First-principles data

Task: estimate the r2SCAN meta-GGA result for CoGaSn [I4/mmm].
Answer: N_3d(EF) of Co in states/(eV·Co atom) 0.62, N_4s(EF) of Ga in states/(eV·Ga atom) 0.018, N_4p(EF) of Ga in states/(eV·Ga atom) 0.12, N_5s(EF) of Sn in states/(eV·Sn atom) 0.058 and N_5p(EF) of Sn in states/(eV·Sn atom) 0.15

Task: estimate the r2SCAN meta-GGA result for Zn3In5 [P-1].
Answer: N_3d(EF) of Zn in states/(eV·Zn atom) 0.008, N_5s(EF) of In in states/(eV·In atom) 0.098 and N_5p(EF) of In in states/(eV·In atom) 0.36

Task: estimate the r2SCAN meta-GGA result for La2RhPdAs2O2 [P-4m2].
Answer: N_2p(EF) of O in states/(eV·O atom) 0.033

Q: What does r2SCAN meta-GGA give for Cu [Im-3m]?
A: The N_3d(EF) of Cu in states/(eV·Cu atom) is 0.099.

Task: estimate the r2SCAN meta-GGA result for Mn2Ni4GaAl [P4/mmm].
Answer: N_3d(EF) of Mn in states/(eV·Mn atom) 0.25, N_3d(EF) of Ni in states/(eV·Ni atom) 0.38, N_4s(EF) of Ga in states/(eV·Ga atom) 0.049, N_4p(EF) of Ga in states/(eV·Ga atom) 0.29 and N_3p(EF) of Al in states/(eV·Al atom) 0.30

Q: What does r2SCAN meta-GGA give for NiAlSn [F-43m]?
A: The N_3d(EF) of Ni in states/(eV·Ni atom) is 0.25, the N_3p(EF) of Al in states/(eV·Al atom) is 0.23, the N_5s(EF) of Sn in states/(eV·Sn atom) is 0.032 and the N_5p(EF) of Sn in states/(eV·Sn atom) is 0.35.

Task: estimate the r2SCAN+rVV10 result for CrTi2Se6 [C2/m].
Answer: N_3d(EF) of Cr in states/(eV·Cr atom) 0.21, N_3d(EF) of Ti in states/(eV·Ti atom) 0.13 and N_4p(EF) of Se in states/(eV·Se atom) 0.25

Task: estimate the r2SCAN meta-GGA result for Ti6CoRh [I4/mmm].
Answer: N_3d(EF) of Ti in states/(eV·Ti atom) 1.04, N_3d(EF) of Co in states/(eV·Co atom) 0.32 and N_4d(EF) of Rh in states/(eV·Rh atom) 0.24

Task: estimate the r2SCAN+rVV10 result for Cs2BaTa6O3Br15 [P-31c].
Answer: N_5d(EF) of Ba in states/(eV·Ba atom) 0.063, N_5d(EF) of Ta in states/(eV·Ta atom) 1.31, N_2p(EF) of O in states/(eV·O atom) 0.23 and N_4p(EF) of Br in states/(eV·Br atom) 0.095

Task: estimate the r2SCAN meta-GGA result for TiCuAuZn [F-43m].
Answer: N_3d(EF) of Ti in states/(eV·Ti atom) 1.16, N_3d(EF) of Cu in states/(eV·Cu atom) 0.14, N_5d(EF) of Au in states/(eV·Au atom) 0.077 and N_3d(EF) of Zn in states/(eV·Zn atom) 0.007

Q: What does r2SCAN meta-GGA give for Mg2Ir5GaB2 [P4/mbm]?
A: The N_5d(EF) of Ir in states/(eV·Ir atom) is 0.26, the N_4s(EF) of Ga in states/(eV·Ga atom) is 0.012, the N_4p(EF) of Ga in states/(eV·Ga atom) is 0.16 and the N_2p(EF) of B in states/(eV·B atom) is 0.13.

Q: What does r2SCAN meta-GGA give for V2MnRh9 [P4/mmm]?
A: The N_3d(EF) of V in states/(eV·V atom) is 0.72, the N_3d(EF) of Mn in states/(eV·Mn atom) is 0.43 and the N_4d(EF) of Rh in states/(eV·Rh atom) is 0.68.

Q: What does r2SCAN meta-GGA give for Ru3AlGe2 [Cmmm]?
A: The N_4d(EF) of Ru in states/(eV·Ru atom) is 0.34, the N_3p(EF) of Al in states/(eV·Al atom) is 0.092, the N_4s(EF) of Ge in states/(eV·Ge atom) is 0.062 and the N_4p(EF) of Ge in states/(eV·Ge atom) is 0.097.

Task: estimate the r2SCAN meta-GGA result for Y3In2Al2 [C2/m].
Answer: N_4d(EF) of Y in states/(eV·Y atom) 1.01, N_5s(EF) of In in states/(eV·In atom) 0.024, N_5p(EF) of In in states/(eV·In atom) 0.33 and N_3p(EF) of Al in states/(eV·Al atom) 0.32

Q: What does r2SCAN meta-GGA give for CrNb4C2S4 [P2/m]?
A: The N_3d(EF) of Cr in states/(eV·Cr atom) is 0.90, the N_4d(EF) of Nb in states/(eV·Nb atom) is 0.54, the N_2p(EF) of C in states/(eV·C atom) is 0.075 and the N_3p(EF) of S in states/(eV·S atom) is 0.16.

Q: What does r2SCAN meta-GGA give for Ca3Ir2In3 [Pnma]?
A: The N_3d(EF) of Ca in states/(eV·Ca atom) is 0.28, the N_5d(EF) of Ir in states/(eV·Ir atom) is 0.49, the N_5s(EF) of In in states/(eV·In atom) is 0.039 and the N_5p(EF) of In in states/(eV·In atom) is 0.55.

Task: estimate the r2SCAN meta-GGA result for Ba3Al2Sn2 [Immm].
Answer: N_5d(EF) of Ba in states/(eV·Ba atom) 0.49, N_3p(EF) of Al in states/(eV·Al atom) 0.24, N_5s(EF) of Sn in states/(eV·Sn atom) 0.005 and N_5p(EF) of Sn in states/(eV·Sn atom) 0.14

Task: estimate the r2SCAN+rVV10 result for Cs2PbBi [Pbcm].
Answer: N_6s(EF) of Pb in states/(eV·Pb atom) 0.038, N_6p(EF) of Pb in states/(eV·Pb atom) 0.33, N_6s(EF) of Bi in states/(eV·Bi atom) 0.003 and N_6p(EF) of Bi in states/(eV·Bi atom) 0.097

Q: What does r2SCAN meta-GGA give for NiRh2Ir [Pmmm]?
A: The N_3d(EF) of Ni in states/(eV·Ni atom) is 1.09, the N_4d(EF) of Rh in states/(eV·Rh atom) is 1.04 and the N_5d(EF) of Ir in states/(eV·Ir atom) is 0.99.

Task: estimate the r2SCAN+rVV10 result for BaPtAgSb2 [P4/nmm].
Answer: N_5d(EF) of Ba in states/(eV·Ba atom) 0.20, N_5d(EF) of Pt in states/(eV·Pt atom) 0.25, N_4d(EF) of Ag in states/(eV·Ag atom) 0.062, N_5s(EF) of Sb in states/(eV·Sb atom) 0.025 and N_5p(EF) of Sb in states/(eV·Sb atom) 0.38

Q: What does r2SCAN meta-GGA give for Li12Mg3Si4 [I-43d]?
A: The N_3p(EF) of Si in states/(eV·Si atom) is 0.094.

Task: estimate the r2SCAN meta-GGA result for Ba2Bi2O5 [P4/mmm].
Answer: N_5d(EF) of Ba in states/(eV·Ba atom) 0.034, N_6s(EF) of Bi in states/(eV·Bi atom) 0.042, N_6p(EF) of Bi in states/(eV·Bi atom) 0.061 and N_2p(EF) of O in states/(eV·O atom) 0.028

Q: What does r2SCAN meta-GGA give for Ca2MgGe2 [P4/mbm]?
A: The N_3d(EF) of Ca in states/(eV·Ca atom) is 0.39, the N_4s(EF) of Ge in states/(eV·Ge atom) is 0.011 and the N_4p(EF) of Ge in states/(eV·Ge atom) is 0.48.

Task: estimate the r2SCAN+rVV10 result for NiV2Te6 [C2/m].
Answer: N_3d(EF) of Ni in states/(eV·Ni atom) 0.28, N_3d(EF) of V in states/(eV·V atom) 0.63, N_5s(EF) of Te in states/(eV·Te atom) 0.005 and N_5p(EF) of Te in states/(eV·Te atom) 0.21